* ScInS2 in R-3m: r2SCAN in-plane (ab) electron effective mass 0.85 m_e, electron mass parallel to the c-axis 0.88 m_e
* CsRhMo2O8 in C2/m: r2SCAN electron effective mass along b 0.66 m_e, electron effective mass along [100] 1.1 m_e
* BaSnS2 in Pnma: r²SCAN+rVV10 electron effective mass along b 0.30 m_e, electron mass parallel to the c-axis 1.3 m_e, electron effective mass along [100] 2.5 m_e
* FeICl5 in C2/c: r²SCAN+U+rVV10 me* at 5° from the ab-plane normal 0.57 m_e, electron effective mass along b 6.8 m_e, conduction-band effective mass at 5° from the a axis 12 m_e